Computed values

r2SCAN run on NbNiRhIr (Pmmm), 193Ir Mössbauer resonance finished: chemical isomer shift of Ir relative to iridium metal = 1.02 mm/s
r2SCAN run on Y4NiIr2 (R-3m), 193Ir Mössbauer spectrum finished: chemical isomer shift of Ir relative to iridium metal = 2.41 mm/s